DFT results

formula	space group	functional	result
ZrCuZn	Immm	r2SCAN	volume of the unit cell (12 atoms) 189.6 Å³
SnSi3Ge4	P-43m	PBEsol	volume of the unit cell (8 atoms) 188.9 Å³
Sr2MgCdAl8	Immm	SevenNet-l3i5 (machine-learned potential)	volume of the unit cell 543.7 Å³; number of atoms in the cell 24
Sr2PtSn3	Fmmm	r2SCAN	volume of the unit cell (Z = 8) 1439 Å³
FeCo3B4	Pm	r2SCAN	volume of the unit cell 61.44 Å³; number of atoms in the cell 8
CaMg2	P63/mmc	PBE	volume of the unit cell 339.7 Å³; number of formula units Z 4
Nd8HgS9F8	I4/mmm	r2SCAN	volume of the unit cell (Z = 2) 955.8 Å³
Pd12AuSn3	P4/mmm	PET-OMat-S (machine-learned potential)	volume of the unit cell 261.4 Å³; number of atoms in the cell 16
Ba2ZrTiO6	Pmm2	MACE-MPA-0 (machine-learned potential)	volume of the unit cell 145.0 Å³; number of formula units Z 1
Na2MnNpSe4	P2/m	r2SCAN	volume of the unit cell 195.3 Å³; number of formula units Z 1
NiCr2GeO6	R3	r2SCAN+U	volume of the unit cell (hexagonal axes, Z = 3) 290.4 Å³
CsCu2I3	Cmcm	PBE	volume of the unit cell 899.5 Å³; number of formula units Z 4